Calculations on Ge2Bi2Te5 in Cm with r²SCAN yield a conventional cell volume (18 atoms) of 601.6 Å³. With r²SCAN, we obtain for trigonal La3LuO6 in No. 156 a volume of the conventional unit cell (Z = 1) of 155.0 Å³ and a volume per atom of 15.50 Å³. With r2SCAN+rVV10, we obtain for monoclinic BaReO3Cl3 in No. 4 a volume of the unit cell of 348.5 Å³ and a number of formula units Z of 2. Calculations on K2UOs3O12 in C2 with r²SCAN yield a volume of the conventional unit cell (Z = 2) of 554.4 Å³. Calculations on rhombohedral MgZnHf2O6 in No. 146 with GGA-PBE (remark: doubtful) yield a cell volume V (hexagonal axes, 30 atoms) of 356.3 Å³. Calculations on monoclinic Zn3Be2Te5 in No. 5 with HSE yield a unit-cell volume (Z = 2) of 522.4 Å³ and a volume per atom of 26.12 Å³. Calculations on tetragonal AuPO4 in No. 82 with r²SCAN yield a conventional cell volume of 149.4 Å³ and a number of atoms in the cell of 12. Calculations on Ta2Co2Ir3Rh in Fmmm with HSE yield a cell volume of 437.9 Å³ and a number of atoms in the cell of 32. Calculations on Tl2InCl3 in Cmcm with r2SCAN+rVV10 yield a cell volume V (24 atoms) of 728.4 Å³ and a volume per atom of 30.35 Å³. Calculations on tetragonal GaAs in No. 136 with GGA-PBEsol yield a unit cell volume (8 atoms) of 191.5 Å³. With r2SCAN+rVV10, we obtain for K3P7 in P41 a cell volume V (Z = 4) of 1105 Å³. Calculations on orthorhombic BaInAgSSe2 in No. 63 with HSE yield a cell volume (24 atoms) of 607.9 Å³. With HSE, we obtain for monoclinic Si2GeC in No. 8 a unit cell volume (8 atoms) of 106.8 Å³. With PBE+U, we obtain for orthorhombic CsCrSiO4 in No. 62 a unit cell volume (28 atoms) of 521.6 Å³. With r2SCAN+rVV10, we obtain for monoclinic InTeBr in No. 14 a unit-cell volume of 416.9 Å³ and a number of atoms in the cell of 12. With GGA-PBEsol, we obtain for chalcopyrite MgSiN2 a cell volume of 169.7 Å³ and a number of atoms in the cell of 16. Calculations on FrCuPuTe3 in Cmcm with r2SCAN+rVV10 yield a cell volume of 852.0 Å³, a number of formula units Z of 4 and a volume per atom of 35.50 Å³. Calculations on monoclinic Nb2O3 in No. 15 with GGA-PBEsol yield a volume of the unit cell (Z = 4) of 222.1 Å³. With GGA-PBEsol, we obtain for cubic TiPtSi in No. 216 a unit cell volume (12 atoms) of 199.2 Å³. Calculations on rhombohedral Hg4SeTe3 in No. 160 with Stillinger-Weber (force field) yield a unit cell volume (hexagonal axes) of 773.9 Å³ and a number of formula units Z of 3. Calculations on cubic CoFe in No. 221 with DFT-LDA yield a cell volume V of 21.21 Å³ and a number of atoms in the cell of 2. Calculations on wurtzite AlAs in P63mc with DFT-LDA yield a unit cell volume of 89.27 Å³ and a number of formula units Z of 2. With MEAM (force field), we obtain for Mn2FeCo in Immm a unit-cell volume (8 atoms) of 94.31 Å³ and a volume per atom of 11.79 Å³. With PET-MAD-S 1.6 (machine-learned potential), we obtain for orthorhombic BAlNSb in No. 25 a unit cell volume (Z = 1) of 58.49 Å³ and a volume per atom of 14.62 Å³. Calculations on Sr2PdO3 in Immm with GAM yield a conventional cell volume of 192.2 Å³, a number of formula units Z of 2 and a volume per atom of 16.02 Å³. With r²SCAN, we obtain for D022 VAl3 a cell volume (Z = 2) of 115.5 Å³. Calculations on cubic TiSiO4 in No. 216 with rigid-ion Morse (force field) yield a unit-cell volume (Z = 4) of 480.4 Å³. Calculations on rhombohedral LaAuO2 in No. 166 with WC yield a volume of the unit cell (hexagonal axes, 12 atoms) of 229.3 Å³ and a volume per atom of 19.11 Å³. With MACE-MPA-0 (machine-learned potential), we obtain for Ir3Pt2Al5 in P4/mmm a unit-cell volume of 140.8 Å³ and a number of formula units Z of 1. Calculations on bonattite (CuSO4·3H2O) with r2SCAN+U yield a unit cell volume of 527.4 Å³, a number of atoms in the cell of 60 and a volume per atom of 8.790 Å³. With HSE, we obtain for Sr2Sb2O7 in C2/m a unit-cell volume of 396.8 Å³ and a number of atoms in the cell of 22. Calculations on tetragonal MgHgC4N4S4 in No. 82 with r2SCAN0 yield a volume of the conventional unit cell of 581.3 Å³, a number of formula units Z of 2 and a volume per atom of 20.76 Å³.